First-principles data

Compound; Symmetry; Functional; Absorption cross section per unit volume of a small sphere in water from 400 to 700 nm [μm²/μm³]; Absorption cross section per unit volume of a small sphere in water from 700 to 1350 nm [μm²/μm³]
Ga3Ag3Y; P2_1/m, monoclinic; r2SCAN meta-GGA; 13; 3.8
δ-Ga; -; r2SCAN meta-GGA; 3.5; 0.94
ordered Ta2.5Nb0.5Rh; P-4m2, tetragonal; r2SCAN meta-GGA; 9.2; 2.9
Zn2NbTi5; I4/mmm, tetragonal; r2SCAN meta-GGA; 14; 5.4
Ga3AuHf4; Pmm2, orthorhombic; r2SCAN meta-GGA; 19; 6.7
La2Au2Ga; P4/mbm; r2SCAN meta-GGA; 22; 5.2
Rh3NiTi8; P4/mmm, tetragonal; r2SCAN meta-GGA; 13; 4.0
Au4AgHf; C2/m, monoclinic; r2SCAN meta-GGA; 14; 8.7
InYSr; P4/nmm, tetragonal; r2SCAN meta-GGA; 19; 6.7
Ni3Zr2Si4; Cmce, orthorhombic; r2SCAN meta-GGA; 13; 5.0
ZnIrY; P-62m, hexagonal; r2SCAN meta-GGA; 14; 3.8
CoZrSc2; Cmcm, orthorhombic; r2SCAN meta-GGA; 15; 5.2
AgPtCa2; P2_1/m, monoclinic; r2SCAN meta-GGA; 25; 8.2
Sn5Ga3; Cmmm, orthorhombic; r2SCAN meta-GGA; 4.0; 1.4
InLa2Ca; P4/mmm, tetragonal; r2SCAN meta-GGA; 24; 5.0
La2Ga3Ge; Fmmm; r2SCAN meta-GGA; 14; 3.4